Computed values

Formula & Space group & Method & Formation energy [eV/atom] \\
\hline
C7H7ClCuNO2 & P21/c & r²SCAN+rVV10 & -0.34 \\
BaSr4Ca & C2/m & r²SCAN & 0.00 \\
RbNaMoF6 & P312 & vdW-DF2 & -2.95 \\
NbMoSSe3 & P3m1 & r²SCAN+D3(BJ) & -0.91 \\
Li4Fe3Sb(PO4)4 & P1 & r²SCAN+U & -2.26 \\
PbZr2O6 & P-31m & B3LYP & -2.66 \\
Ru2Si & Pnma & optB86b-vdW & -0.36 \\
Cs4ZnP2 & R-3m & HSE & -0.41 \\
Sc3Zr3NiTe2 & P-62m & r²SCAN & -0.66 \\
Mg3N6Te2 & R-3 & r²SCAN+rVV10 & -0.05 \\
W2SnS4Se2 & Cm & PET-MAD-S 1.6+D3(BJ) (machine-learned potential) & -0.57 \\
Eu(BH4)2 & Pbcn & r²SCAN & -0.40 \\